DFT results

Ba2Pd2Sn (Immm)
functional: DFT (r2SCAN)
Drude plasma frequency: 3.61 eV
rms electron group velocity at E_F: 5.11 ×10⁵ m/s
ρλ: 21.2 ×10⁻¹⁶ Ω m²
smallest principal plasma frequency: 1.55 eV
largest principal value of ω_p: 4.87 eV
figure of merit ρλ along the optimal transport axis: 13.1 ×10⁻¹⁶ Ω m²

Ca5Pd2Au2 (Cmce)
functional: DFT (r2SCAN)
V_zz at the Pd nucleus: -6.30 ×10²¹ V/m²
asymmetry parameter of the electric field gradient at Pd: 0.21
magnitude of the Pd quadrupole coupling constant: 101 MHz
Pd NQR frequency ν_NQR (highest line): 29.9 MHz

HfTiMnRh, slab model of the (110) surface, about 9 Å thick, with Co for the outermost Mn
functional: hybrid DFT (HSE06)
density of electronic states g(E) within roughly 0.2 eV on either side of the Fermi level: 0.297 states/eV per atom

Hf3TaS5Te3 (P3m1)
functional: optB88-vdW
density of electronic states g(E) within roughly 0.4 eV on either side of the Fermi level: 0.351 states/eV per atom